Calculated properties

Within DFT-r2SCAN, Be2GeS4 [Pmn21, #31] is found to have a unit cell volume of 249.3 Å³ and a number of atoms in the cell of 14.
Within DFT-PBEsol, the Nb-W-Cr compound NbW4Cr5 [P4/mmm, #123] is found to have a unit cell volume (Z = 1) of 136.0 Å³.
Within SevenNet-l3i5 (machine-learned potential), V3CP [Cmcm, #63] is found to have a unit cell volume of 228.1 Å³ and a number of atoms in the cell of 20.
GaB2AlN3As [Pm] was studied in DFT-HSE06, where its unit cell volume equals 82.15 Å³ and its number of atoms in the cell equals 8.
CrRu2Pt3 [Amm2] was studied in DFT-r2SCAN, where its unit cell volume (Z = 2) equals 168.6 Å³.
Ga3AlAs4 (gallium aluminum arsenide) [P3m1, #156] was studied in RPBE, where its unit cell volume equals 199.9 Å³ and its number of formula units Z equals 1.
Within r²SCAN+D3(BJ), CdSnO2 (cadmium tin oxide) [Pm, #6] is found to have a unit cell volume (12 atoms) of 202.9 Å³.
Within WC, AgSc2CSn [P4/mmm] is found to have a unit cell volume of 87.29 Å³, a number of formula units Z of 1 and a volume per atom of 17.46 Å³.